{"formula": "Co2AuIn", "sg": "P4/mmm", "xc": "DFT-PBEsol", "wavenumber of the lowest-lying optical phonon at the Brillouin zone centre (negative if imaginary) [cm^-1]": 71.48}
{"formula": "wurtzite ZnS", "sg": "P63mc", "lab value": "ZnS (wurtzite, P63mc): thermal conductivity 27 W/(m K) (in the basal plane); ZnS (zincblende, F-43m): thermal conductivity 0.26 W/(cm K) (300 K)", "xc": "DFT-PBEsol", "wavenumber of the lowest-lying optical phonon at the Brillouin zone centre (negative if imaginary) [cm^-1]": 69.07, "average κL at room temperature [W m-1 K-1]": 41.76, "phonon thermal conductivity κph in the plane normal to c at room temperature [W m-1 K-1]": 41.34, "c-axis lattice thermal conductivity at room temperature [W m-1 K-1]": 42.62, "directionally averaged lattice thermal conductivity at room temperature without isotope scattering [W m-1 K-1]": 47.27}
{"formula": "Be3Cu5S6Se2", "sg": "P3m1, #156", "xc": "DFT-PBEsol", "wavenumber of the lowest-lying optical phonon at the Brillouin zone centre (negative if imaginary) [cm^-1]": 31.17}
{"formula": "GeZr2S3Se3", "sg": "P3m1", "case": "+1.5% biaxial strain in the (10-10) plane", "xc": "r2SCAN+rVV10", "wavenumber of the lowest-lying optical phonon at the Brillouin zone centre (negative if imaginary) [cm^-1]": 19.60}
{"formula": "MgScZr", "sg": "I4mm, #107", "xc": "DFT-PBEsol", "wavenumber of the lowest-lying optical phonon at the Brillouin zone centre (negative if imaginary) [cm^-1]": 181.2}
{"formula": "Tl3BiS4", "sg": "I4/mmm", "xc": "DFT-PBEsol", "wavenumber of the lowest-lying optical phonon at the Brillouin zone centre (negative if imaginary) [cm^-1]": 29.74}
{"formula": "Rb2TeS2", "sg": "Cmc21, #36", "xc": "DFT-r2SCAN", "wavenumber of the lowest-lying optical phonon at the Brillouin zone centre (negative if imaginary) [cm^-1]": 45.40}
{"formula": "ilmenite SnTiO3", "xc": "DFT-r2SCAN", "wavenumber of the lowest-lying optical phonon at the Brillouin zone centre (negative if imaginary) [cm^-1]": 81.94, "phonon thermal conductivity κph in the plane normal to c at room temperature [W m-1 K-1]": 12.96, "c-axis lattice thermal conductivity at room temperature [W m-1 K-1]": 1.606}
{"formula": "RbNa2CuS2", "sg": "I4/mmm, #139", "xc": "DFT-PBEsol", "wavenumber of the lowest-lying optical phonon at the Brillouin zone centre (negative if imaginary) [cm^-1]": 22.02, "direction-averaged optical dielectric constant": 3.692, "n∞ (orientational average)": 1.921, "birefringence (ne − no)": 0.207}
{"formula": "Mo4Cu", "sg": "I4/m, #87", "xc": "DFT-PBEsol", "wavenumber of the lowest-lying optical phonon at the Brillouin zone centre (negative if imaginary) [cm^-1]": 143.3, "basal-plane ρe-ph at room temperature [μΩ cm]": 46.92, "phonon-limited resistivity along the c axis at room temperature [μΩ cm]": 29.33, "EPC constant λ": 0.857, "electron mean free path at room temperature [nm]": 2.736}
{"formula": "ordered In2S0.5Se2.5", "sg": "C2/m, #12", "xc": "PET-OMAD-S (machine-learned potential)", "wavenumber of the lowest-lying optical phonon at the Brillouin zone centre (negative if imaginary) [cm^-1]": -60.23}
{"formula": "GeC", "sg": "P63/mmc", "case": "-3.6% uniaxial strain along [0001], other dimensions held", "xc": "GFN1-xTB (tight binding)", "remark": "doubtful: it relaxed to a cell whose proportions differ from the given one's by over 8%", "wavenumber of the lowest-lying optical phonon at the Brillouin zone centre (negative if imaginary) [cm^-1]": 21.52}
{"formula": "InAl3P4", "sg": "Amm2", "case": "at 6 GPa", "xc": "DFT-r2SCAN", "wavenumber of the lowest-lying optical phonon at the Brillouin zone centre (negative if imaginary) [cm^-1]": 62.72, "average κL at room temperature [W m-1 K-1]": 35.49, "directionally averaged lattice thermal conductivity at room temperature without isotope scattering [W m-1 K-1]": 35.56}
{"formula": "Zr3MoRu2", "sg": "P4/mmm, #123", "xc": "PET-OMat-S (machine-learned potential)", "wavenumber of the lowest-lying optical phonon at the Brillouin zone centre (negative if imaginary) [cm^-1]": 75.08}
{"formula": "ordered Ga0.75Al0.25P", "sg": "R3m, #160", "xc": "PET-OMAD-S+D3(BJ) (machine-learned potential)", "wavenumber of the lowest-lying optical phonon at the Brillouin zone centre (negative if imaginary) [cm^-1]": 59.20, "average κL at room temperature [W m-1 K-1]": 48.83, "phonon thermal conductivity κph in the plane normal to c at room temperature [W m-1 K-1]": 54.14, "directionally averaged lattice thermal conductivity at room temperature without isotope scattering [W m-1 K-1]": 50.94}
{"formula": "Ti2TaMo3", "sg": "Cmmm, #65", "case": "+1% [100] uniaxial strain", "xc": "PET-OMAD-S (machine-learned potential)", "wavenumber of the lowest-lying optical phonon at the Brillouin zone centre (negative if imaginary) [cm^-1]": 116.3}
{"formula": "Sr2AgMg", "sg": "Amm2, #38", "xc": "DFT-HSE06", "wavenumber of the lowest-lying optical phonon at the Brillouin zone centre (negative if imaginary) [cm^-1]": 67.31}
{"formula": "Y2ZrN3", "sg": "I4/mmm, #139", "xc": "DFT-HSE06", "wavenumber of the lowest-lying optical phonon at the Brillouin zone centre (negative if imaginary) [cm^-1]": 169.9}
{"formula": "PdAu2InSb2", "sg": "P-4m2", "xc": "PET-OMat-S (machine-learned potential)", "wavenumber of the lowest-lying optical phonon at the Brillouin zone centre (negative if imaginary) [cm^-1]": -36.43}
{"formula": "La2ZrNbGe2", "sg": "Immm, #71", "xc": "DFT-PBEsol", "wavenumber of the lowest-lying optical phonon at the Brillouin zone centre (negative if imaginary) [cm^-1]": 73.06}
{"formula": "La2TiNbGe2", "sg": "P-4m2", "xc": "HISS", "wavenumber of the lowest-lying optical phonon at the Brillouin zone centre (negative if imaginary) [cm^-1]": 84.07}
{"formula": "AgCuHgPbSe4", "sg": "I-4, #82", "xc": "DFT-r2SCAN", "remark": "metallic, and in good metals electrons carry most of the heat; the lattice part leaves out scattering by electrons, so may be too high", "wavenumber of the lowest-lying optical phonon at the Brillouin zone centre (negative if imaginary) [cm^-1]": 27.37, "average κL at room temperature [W m-1 K-1]": 0.877, "phonon thermal conductivity κph in the plane normal to c at room temperature [W m-1 K-1]": 0.947, "c-axis lattice thermal conductivity at room temperature [W m-1 K-1]": 0.736, "directionally averaged lattice thermal conductivity at room temperature without isotope scattering [W m-1 K-1]": 0.878}
{"formula": "ordered ZrIn0.5Al0.5", "sg": "P4/mmm, #123", "case": "(100) plane strained biaxially by +1%", "xc": "DFT-r2SCAN", "wavenumber of the lowest-lying optical phonon at the Brillouin zone centre (negative if imaginary) [cm^-1]": 98.06}
{"formula": "ordered In0.5Al1.5NAs", "sg": "P3m1, #156", "xc": "DFT-PBEsol", "wavenumber of the lowest-lying optical phonon at the Brillouin zone centre (negative if imaginary) [cm^-1]": 47.37}